Computed values

Q: What does PET-OMAD-S (machine-learned potential) give for Ir4PtAl5 (P4/mmm) (remark: doubtful: it relaxed to a cell whose proportions differ from the given one's by over 8%)?
A: The volume of the conventional unit cell (10 atoms) is 135.4 Å³.

Q: What does r²SCAN+rVV10 give for Ge4SiSe6 (Cc, #9)?
A: The volume of the conventional unit cell (44 atoms) is 1205 Å³.